Calculated properties

| Formula | Space group | System | Method | Remark | Result |
|---|---|---|---|---|---|
| La2MnS6Zr | P21/c, #14 | - | r2SCAN | - | vibrational Helmholtz free energy at 50 K 33 meV per atom; vibrational Helmholtz free energy at 100 K 30 meV per atom; vibrational Helmholtz free energy at 200 K 11 meV per atom; vibrational Helmholtz free energy at 298 K -17 meV per atom; vibrational Helmholtz free energy at 600 K -148 meV per atom; vibrational Helmholtz free energy at 1000 K -380 meV per atom |
| Ru4Ti | I4/m, #87 | - | PBEsol | without LO-TO splitting | highest-frequency Γ mode without LO–TO splitting 246 cm⁻¹ |
| CaAg2InS4 | I-42m | - | r2SCAN | - | ω_p 2.93 eV; √⟨v_F²⟩ 6.74 ×10⁵ m/s; resistivity–mean free path product (ρλ) 38.9 ×10⁻¹⁶ Ω m²; minimum plasma energy ħω_p 0.37 eV; largest principal value of ω_p 3.57 eV; electrical resistivity times electron mean free path (ρ·λ) for transport along the best axis 26.1 ×10⁻¹⁶ Ω m² |
| GeO2N | Pm | - | r2SCAN+rVV10 | - | ⟨V_Bader⟩(Ge) 7.7 Å^3; ⟨V_Bader⟩(O) 16.2 Å^3; ⟨V_Bader⟩(N) 16.3 Å^3 |
| zinc-blende SeZn | - | Mo replacing Zn | DD-RSH-CAM | - | emission linewidth at 300 K for electron capture by the +2 charge state 0.37 eV |
| Ba11Sr3 | Immm, #71 | - | r2SCAN | - | saturation magnetic polarisation J_s 0.032 T; spin polarization P at the Fermi energy -9 % |
| FMo4O7 | P1, #1 | wavelength: 555, thickness: 200 | r2SCAN | - | b* 25; chroma C* 27; solar-weighted absorptance of a planar surface 59 %; daylight transmittance at a film thickness of 200 nm 0.00 %; spectral width of the hyperbolic region 0.00 eV; reflectance contrast between polarisations at 555 nm 7 points |
| Ga2Se2Te2Zn | P1, #1 | - | r2SCAN and r2SCAN+rVV10 | - | electronic contribution to the dielectric constant 8.04; ε_0 − ε_∞ 2.87; real part of the refractive index 2.83; n_max − n_min 0.119; reflectivity below the band gap 0.229; electronic polarisability 31.5 Å³ per formula unit |
| Ga3Mg2Ni2 | C2/m, #12 | - | r2SCAN | - | main component V_zz of the EFG tensor at Mg -1.45 ×10²¹ V/m²; asymmetry parameter η of the Mg EFG tensor 0.28; Mg quadrupolar coupling constant C_Q (absolute value) 6.96 MHz; highest ν_NQR(Mg) 2.06 MHz; main component V_zz of the EFG tensor at Ni -3.27 ×10²¹ V/m²; asymmetry parameter η of the Ni EFG tensor 0.29 |
| CuIn3Sb2Te2 | P-4m2, #115 | p-type transport | r2SCAN with spin–orbit coupling | The undoped crystal's own electrons and holes change the coefficient by 10 μV/K or more up to 10¹⁹ per cm³ at 300 K, up to 10¹⁹ at 600 K and up to 10²⁰ at 900 K, and the second set's often at heavier doping and lower temperature too. Those values, of which some even have their sign reversed, hang on the gap, and on giving electrons and holes the same relaxation time. r2SCAN usually makes a gap too narrow | thermopower S with 1e+19 carriers/cm³ at 300 K 207 μV/K; thermopower S with 1e+20 carriers/cm³ at 300 K 89 μV/K; thermopower S with 1e+21 carriers/cm³ at 300 K 19 μV/K |
| ZnN6 | C2 | -2.4% biaxial strain in the (001) plane | r2SCAN | doubtful: two programs disagree under PBEsol | lattice parameter c 7.342 Å |
| Hf3N2O3 | Cm, #8 | - | r2SCAN | - | Hf 5d PDOS per atom integrated over occupied states 1.8; Hf 5d-band center vs. VBM (occupied states) -3.50 eV; O 2p PDOS per atom integrated over occupied states 4.9; O 2p-band center vs. VBM (occupied states) -3.63 eV; N 2p PDOS per atom integrated over occupied states 4.2; N 2p-band center vs. VBM (occupied states) -1.85 eV |